Simulation summary

K2YNpTe4 (P2/m) by r2SCAN+rVV10 → cohesive energy 4.19 eV per atom, volumetric mass density 5.29 g/cm³, ΔH_f (incl. SOC) -1.513 eV per atom
Ta2FeRh (P4/mmm) by r2SCAN → Ta 5d partial density of states at the Fermi level per eV per Ta atom 1.13, Fe 3d partial density of states at the Fermi level per eV per Fe atom 0.56, Rh 4d partial density of states at the Fermi level per eV per Rh atom 0.81
lead telluride (P6_3/mmc) by r2SCAN+rVV10 → bulk modulus B 43 GPa [experiment: PbTe (Fm-3m): bulk modulus = 39.8 GPa]
orthorhombic Ba2ZnBi2(110) on tetragonal GeO2(110) by r2SCAN+rVV10 with HSE06 band edges → valence band discontinuity ΔE_v (positive if higher in Ba2ZnBi2) 3.64 eV, conduction band discontinuity ΔE_c (positive if higher in Ba2ZnBi2) -0.08 eV